First-principles data

According to r2SCAN+rVV10, RbZrS$_2$F [P2$_1$/m] has a centroid of the Rb-projected phonon DOS of 83 1/cm, a centroid of the Zr-projected phonon DOS of 173 1/cm, a centroid of the S-projected phonon DOS of 236 1/cm and a centroid of the F-projected phonon DOS of 258 1/cm.

At the r2SCAN+rVV10 and HSE06 level, Cs$_2$RhOCl$_5$ [Cmcm] shows a highest polar LO phonon frequency of 782 1/cm.

At the hybrid DFT (HSE06) level, a N substitutional on O in Al$_2$SiO$_5$ glass (remark: this method failed its lab check; a learned potential made the glass; HSE06 spreads holes too much in silica) shows a CTL standard deviation across sites, (+1/0), relative to E$_{VBM}$ of 0.60 eV, a CTL standard deviation across sites, (0/-1), relative to E$_{VBM}$ of 0.34 eV and a CTL standard deviation across sites, (+1/-1), relative to E$_{VBM}$ of 0.39 eV.

According to r2SCAN+rVV10, Rb2BeGeSe4 [Fddd] has a V$_{zz}$(Se) of 31.1 ×10²¹ V/m² and a η of the EFG at Se of 0.42.

According to DFT (r2SCAN), NaLi$_2$PdCl$_6$ [P1] has an E$_{hull}$ of 48 meV/atom, a cohesive energy of 3.06 eV atom⁻¹ and a density ρ of 2.80 g/cc.

At the r2SCAN with HSE06 band edges level, a P-on-B antisite in B$_2$AsP [P$\bar{4}$m2] shows a (2+/+) double donor level above the valence band of 0.96 eV, a (2+/+) double donor level below the conduction band of 0.85 eV, a (+/0) donor level above the valence band of 1.52 eV and a (+/0) donor level below the conduction band of 0.28 eV.

At the r2SCAN+rVV10 level, Ba2ZnSbTe5 [Cmc21] shows an E$_f$ of -1.0 eV atom⁻¹.

According to DFT (r2SCAN), Sc$_4$ZrN$_5$ [Immm] has an a-axis resistivity at room temperature of 15 μΩ-cm, a 300 K resistivity in the b direction of 13 μΩ-cm and a c-axis resistivity at room temperature of 22 μΩ-cm.